DFT results

* CoCuAl2 (Fm-3m): PET-OMat-S (machine-learned potential) lowest optical-branch frequency at the BZ center (negative for an imaginary mode) 151.2 cm^-1
* tetragonal MgSb2As2 (#92): HSE06 hybrid DFT calculated band-gap energy 0.94 eV
* cubic MgNi6CuN2 (#225): r2SCAN meta-GGA (remark: the magnetic order is undecided) maximum local magnetic moment 0.16 μB, magnetisation μ0M 0.12 T, spin polarization ratio at the Fermi energy (absolute value) 49 %, energy by which FM order is favored over the best competing order 3 meV per magnetic atom
* SbPO4 (I41): HSE06 hybrid DFT calculated band-gap energy 4.53 eV
* Cu2HgSiS4 (I-4): r2SCAN+rVV10 net spin moment 0.00 Bohr magnetons per atom
* hexagonal beryllium (Be) (#194), at 2.5 GPa: PBE+D3 (remark: without LO-TO splitting) maximum zone-center phonon frequency (no LO-TO splitting) 745 cm^-1
* L21 ScCo2Sn: DFT (PBE) ρ 7.81 g/cc, decomposition energy ΔEd (compound minus competing phases) -28 meV atom⁻¹, cohesion energy 4.72 eV atom⁻¹, density of states at the Fermi level 0.37 per eV per atom
* cubic BaF2 (Fm-3m): r2SCAN+rVV10 net spin moment 0.00 Bohr magnetons per atom
* cubic Cs2AuSbCl6 (#225): r2SCAN meta-GGA mean atomic volume 30.5 A^3/atom
* orthorhombic Po2O3(CO3) (#36): r2SCAN+rVV10 frequency of the lowest-lying optic mode at the zone centre -60 cm^-1, ω_max(Γ) with LO–TO splitting 1551 cm^-1
* H|Ge2Si1|H at −0.5% strain with 6×10¹² electrons per cm²: r2SCAN meta-GGA electric-field-induced change in Eg 38 meV, VG 1.68 V, capacitance equivalent thickness 1.84 nm
* monoclinic sodium hexafluoroferrate: DFT (PBE) ρ 3.01 g/cc, decomposition energy ΔEd (compound minus competing phases) -23 meV atom⁻¹, cohesion energy 4.08 eV atom⁻¹
* rhombohedral silver bismuth selenide, -2.4% biaxial strain in the (11-20) plane: DFT (PBE) strain-induced change in total energy 7.707 meV atom⁻¹, mean in-plane stress (negative in compression) -2.058 GPa
* monoclinic Ti3SeS2 (#8), +1.6% uniaxial strain along [100]: DFT (PBEsol) mean atomic volume 15.2 A^3/atom
* GaAlAs2 (R-3m): DFT (PBEsol) mean atomic volume 18.5 A^3/atom
* omega-phase titanium, -0.5% uniaxial strain along [1-100]: DFT (PBEsol) average strain perpendicular to the loading direction 0.132 %